Calculated properties

Rb3KTc2O8 (space group P-3m1) | r²SCAN | unit cell volume: 275.7 Å³ | number of formula units Z: 1 | volume per atom: 19.69 Å³
Y2CoC (space group Immm) | r2SCAN+rVV10 | unit cell volume (Z = 2): 162.0 Å³
Ti4Ru (space group R-3m) | MS0 | unit cell volume (hexagonal axes, 15 atoms): 239.2 Å³
Li2PdBi2 (space group P2_1/c) | r²SCAN | unit cell volume (10 atoms): 236.3 Å³
RuNiSi4 (space group P4/mmm) | GGA-PBE | unit cell volume: 85.59 Å³ | number of formula units Z: 1 | volume per atom: 14.27 Å³
K2CuIO6 (space group R3) | r²SCAN | unit cell volume (hexagonal axes): 433.8 Å³ | number of formula units Z: 3
ClF3 (space group Cmc2_1) | LDA | unit cell volume: 199.8 Å³ | number of atoms in the cell: 16
CO2 (space group P4_32_12) | GGA-PBEsol | unit cell volume (Z = 4): 90.83 Å³
LaAlGa2O6 (space group R-3) | AM05 | unit cell volume (hexagonal axes): 377.0 Å³ | number of formula units Z: 3
KN3O4 (space group P2_1/c) | r²SCAN | unit cell volume: 429.4 Å³ | number of formula units Z: 4
Sc17CrIr6O36 (space group P1) | r²SCAN | unit cell volume: 698.4 Å³ | number of formula units Z: 1
Ru3Ge (space group P6_3/mmc) | MS-B86bl | unit cell volume: 109.5 Å³ | number of formula units Z: 2 | volume per atom: 13.69 Å³
SrSi2 (space group P4332) | r²SCAN | unit cell volume (Z = 4): 279.7 Å³
Ti3NbAl2N2 (space group P3m1) | r2SCAN+SOC | unit cell volume (8 atoms): 106.5 Å³
BaMgO2 (space group P4/nmm) | rigid-ion Morse (force field) | unit cell volume (Z = 2): 121.8 Å³ | volume per atom: 15.22 Å³
Na2MoO3(SeO3) (space group P213) | r2SCAN+U | unit cell volume (40 atoms): 574.0 Å³